DFT results

We ran PBEsol on Hg3SSe2 [P3m1] and found that its unit cell volume (Z = 2) is 333.8 Å³.
We ran SCAN on AgInSn [F-43m, #216] and found that its unit cell volume (Z = 4) is 308.1 Å³.
We ran r2SCAN on Hg2Ga3 [I-43d, #220] and found that its unit cell volume (40 atoms) is 894.0 Å³ and its volume per atom is 22.35 Å³.
When TmCoSi2 [Cmcm] is calculated with r2SCAN, the unit cell volume is 249.8 Å³, the number of atoms in the cell is 16 and the volume per atom is 15.61 Å³.
We ran r2SCAN on AlTaO4 [Pnc2] and found that its unit cell volume (12 atoms) is 121.2 Å³.
When Ta5WNb2C6 [Pm, #6] is calculated with PBEsol, the unit cell volume (Z = 1) is 168.2 Å³ and the volume per atom is 12.02 Å³.
We ran r2SCAN on ZrRh2Al5 [I4/mmm, #139] and found that its unit cell volume (16 atoms) is 247.7 Å³.
When EuSe2 [P4/nmm, #129] is calculated with r2SCAN, the unit cell volume (Z = 2) is 147.3 Å³.
When ScAlN2 [R-3m, #166] is calculated with PET-MAD-S 1.6+D3(BJ) (machine-learned potential), the unit cell volume (hexagonal axes, 12 atoms) is 115.5 Å³.
We ran LDA on GeSiO4 [Pmn2_1, #31] and found that its unit cell volume (12 atoms) is 100.3 Å³ and its volume per atom is 8.360 Å³.
We ran HSE06 on Sn4Te5 [I4/m, #87] and found that its unit cell volume is 587.2 Å³, its number of atoms in the cell is 18 and its volume per atom is 32.62 Å³.
We ran r2SCAN on HoZnPO [R-3m, #166] and found that its unit cell volume (hexagonal axes, 24 atoms) is 387.6 Å³ and its volume per atom is 16.15 Å³.
When Ba2HfIrO6 [P-3m1, #164] is calculated with r2SCAN, the unit cell volume is 563.6 Å³ and the number of atoms in the cell is 40.
We ran WC on CuO2 [Fd-3m, #227] (remark: doubtful: the run may have ended in a false, metastable or unconverged electronic or spin state) and found that its unit cell volume (48 atoms) is 528.2 Å³ and its volume per atom is 11.00 Å³.
We ran HSE06 on SrCO3 [Imm2] and found that its unit cell volume (Z = 2) is 138.8 Å³ and its volume per atom is 13.88 Å³.
When HfTi4S8 [R-3m, #166] is calculated with r2SCAN, the unit cell volume (hexagonal axes) is 730.1 Å³ and the number of formula units Z is 3.